[r2SCAN meta-GGA] TlVO2(SO4)·3H2O in P2_1, monoclinic (remark: signs depend on the cell's orientation): electronic term of the EO tensor element r22 = -0.73 pm/V, electronic term of the EO tensor element r61 = -1.65 pm/V, electronic term of the EO tensor element r32 = -0.24 pm/V, electronic term of the EO tensor element r12 = -1.54 pm/V, electronic term of the EO tensor element r43 = -0.24 pm/V, electronic term of the EO tensor element r41 = 0.03 pm/V
[r2SCAN meta-GGA] AgB4O6F in C2, monoclinic (remark: signs depend on the cell's orientation): electronic term of the EO tensor element r22 = 0.69 pm/V, electronic term of the EO tensor element r61 = -0.73 pm/V, electronic term of the EO tensor element r12 = -0.74 pm/V, electronic term of the EO tensor element r43 = 0.05 pm/V, electronic term of the EO tensor element r63 = 0.10 pm/V, electronic term of the EO tensor element r52 = 0.13 pm/V
[r²SCAN and r²SCAN+rVV10] GeI2 in P6_3mc, hexagonal (remark: signs depend on the cell's orientation): electronic term of the EO tensor element r51 = 0.19 pm/V, electronic term of the EO tensor element r33 = 0.70 pm/V, electronic term of the EO tensor element r13 = 0.12 pm/V
[r2SCAN meta-GGA] CaGe4O9 in C2, monoclinic (remark: signs depend on the cell's orientation): electronic term of the EO tensor element r22 = -0.17 pm/V, electronic term of the EO tensor element r61 = 0.06 pm/V, electronic term of the EO tensor element r41 = 0.13 pm/V, electronic term of the EO tensor element r32 = 0.12 pm/V, electronic term of the EO tensor element r12 = 0.06 pm/V, electronic term of the EO tensor element r63 = 0.14 pm/V
[r2SCAN meta-GGA] LiGaO2 in Pna2_1, orthorhombic (remark: signs depend on the cell's orientation): electronic term of the EO tensor element r33 = -0.41 pm/V, electronic term of the EO tensor element r23 = 0.14 pm/V, electronic term of the EO tensor element r42 = 0.14 pm/V, electronic term of the EO tensor element r13 = -0.02 pm/V, electronic term of the EO tensor element r51 = -0.02 pm/V
[r2SCAN meta-GGA] HgBeS2 in I-42d, tetragonal (remark: signs depend on the cell's orientation): electronic term of the EO tensor element r63 = -2.24 pm/V, electronic term of the EO tensor element r41 = -2.53 pm/V
[r²SCAN and r²SCAN+rVV10] Na2CdSnS4 in I-4, tetragonal (remark: signs depend on the cell's orientation): electronic term of the EO tensor element r41 = -2.05 pm/V, electronic term of the EO tensor element r63 = -2.04 pm/V, electronic term of the EO tensor element r13 = -0.21 pm/V, electronic term of the EO tensor element r51 = -0.21 pm/V
[r²SCAN and r²SCAN+rVV10] W2SeS3 in P-6m2, hexagonal (remark: signs depend on the cell's orientation): electronic term of the EO tensor element r22 = -0.09 pm/V
[r2SCAN meta-GGA] Bi10Mo3O24 in C2, monoclinic (remark: signs depend on the cell's orientation): electronic term of the EO tensor element r22 = 0.00 pm/V, electronic term of the EO tensor element r43 = -0.30 pm/V, electronic term of the EO tensor element r12 = 0.01 pm/V, electronic term of the EO tensor element r63 = 0.07 pm/V, electronic term of the EO tensor element r61 = 0.01 pm/V, electronic term of the EO tensor element r52 = 0.07 pm/V
[r2SCAN meta-GGA] ZrW2O8 in Pmn2_1, orthorhombic (remark: signs depend on the cell's orientation): electronic term of the EO tensor element r33 = 0.93 pm/V, electronic term of the EO tensor element r23 = 0.09 pm/V, electronic term of the EO tensor element r42 = 0.09 pm/V, electronic term of the EO tensor element r13 = 0.12 pm/V, electronic term of the EO tensor element r51 = 0.13 pm/V
[r²SCAN and r²SCAN+rVV10] BaAg2SiSe4 in I-42m, tetragonal (remark: signs depend on the cell's orientation): electronic term of the EO tensor element r41 = 0.97 pm/V, electronic term of the EO tensor element r63 = 0.80 pm/V
[r²SCAN and r²SCAN+rVV10] Cu4ZrTe4 in I-42m (remark: signs depend on the cell's orientation): electronic term of the EO tensor element r63 = 3.23 pm/V, electronic term of the EO tensor element r41 = 3.14 pm/V
[r2SCAN meta-GGA] 51R-SiC (remark: signs depend on the cell's orientation): electronic term of the EO tensor element r51 = 0.52 pm/V, electronic term of the EO tensor element r13 = 0.54 pm/V, electronic term of the EO tensor element r33 = -0.80 pm/V, electronic term of the EO tensor element r22 = -0.04 pm/V
[r2SCAN meta-GGA] Mg2HgZnS4 in I-42m, tetragonal (remark: signs depend on the cell's orientation): electronic term of the EO tensor element r63 = 1.61 pm/V, electronic term of the EO tensor element r41 = 1.72 pm/V
[r2SCAN meta-GGA] AgBC4N4 in P-43m, cubic (remark: signs depend on the cell's orientation): electronic term of the EO tensor element r41 = 3.71 pm/V
[r2SCAN meta-GGA] Y2(CO3)3 in I2_13, cubic (remark: signs depend on the cell's orientation): electronic term of the EO tensor element r41 = -0.44 pm/V